First-principles data

Sc$_3$FeZn$_2$ (P4/mmm, #123)
functional: r2SCAN
bulk resistivity times mean free path along the axis where the product is largest: 18.7 ×10⁻¹⁶ Ω m²
transport spin polarization P$_t$: 28 %

KNi$_2$In$_9$ (P6/mmm, #191)
functional: r2SCAN
bulk resistivity times mean free path along the axis where the product is largest: 29.4 ×10⁻¹⁶ Ω m²

Mn$_4$ZnGeN$_2$ (P-6m2, #187)
functional: r2SCAN
bulk resistivity times mean free path along the axis where the product is largest: 44.8 ×10⁻¹⁶ Ω m²

MnRh$_2$Ir$_5$ (I4/mmm, #139)
functional: r2SCAN
bulk resistivity times mean free path along the axis where the product is largest: 10.6 ×10⁻¹⁶ Ω m²
transport spin polarization P$_t$: 18 %

TiNiRh$_4$Zn$_2$ (P4/mmm, #123)
functional: r2SCAN
bulk resistivity times mean free path along the axis where the product is largest: 38.2 ×10⁻¹⁶ Ω m²
transport spin polarization P$_t$: 44 %

Zr$_2$Ir$_4$Zn$_3$ (C2/m, #12)
functional: r2SCAN
bulk resistivity times mean free path along the axis where the product is largest: 28.0 ×10⁻¹⁶ Ω m²

YSc$_5$Se$_6$ (C2/m, #12)
functional: r2SCAN
bulk resistivity times mean free path along the axis where the product is largest: 13.4 ×10⁻¹⁶ Ω m²

La8SbP3Te4 (R-3m)
functional: r²SCAN+rVV10
bulk resistivity times mean free path along the axis where the product is largest: 45.8 ×10⁻¹⁶ Ω m²

Ag$_2$Au$_3$Sn (Cmmm, #65)
functional: r2SCAN
bulk resistivity times mean free path along the axis where the product is largest: 13.5 ×10⁻¹⁶ Ω m²

Nb$_4$InB$_2$As (P-6m2, #187)
functional: r2SCAN
bulk resistivity times mean free path along the axis where the product is largest: 53.8 ×10⁻¹⁶ Ω m²

SrOs$_2$O$_8$ (C2/m, #12)
functional: r²SCAN+rVV10
bulk resistivity times mean free path along the axis where the product is largest: 74.4 ×10⁻¹⁶ Ω m²
transport spin polarization P$_t$: 100 %

Au$_5$In$_3$ (Cmcm, #63)
functional: r2SCAN
bulk resistivity times mean free path along the axis where the product is largest: 16.8 ×10⁻¹⁶ Ω m²

HfCoIn (Cmcm, #63)
functional: r2SCAN
bulk resistivity times mean free path along the axis where the product is largest: 39.7 ×10⁻¹⁶ Ω m²

Ba$_2$InAl (Imm2, #44)
functional: r2SCAN
bulk resistivity times mean free path along the axis where the product is largest: 44.7 ×10⁻¹⁶ Ω m²

Zr$_2$Ni$_3$Si$_5$ (Ibam, #72)
functional: r2SCAN
bulk resistivity times mean free path along the axis where the product is largest: 37.0 ×10⁻¹⁶ Ω m²

La$_6$Rh$_2$C (P2$_1$/c, #14)
functional: r2SCAN
bulk resistivity times mean free path along the axis where the product is largest: 33.8 ×10⁻¹⁶ Ω m²